Simulation summary

| Formula | Space group | Method | Volume of the conventional unit cell [Å³] | Number of formula units Z |
|---|---|---|---|---|
| Zr4TiIn5 | P4/mmm | PBEsol | 206.8 | 1 |